DFT results

* TaIr<sub>3</sub> [I4/mmm]: DFT (PBEsol) cell volume V 235.0 Å³, number of formula units Z 4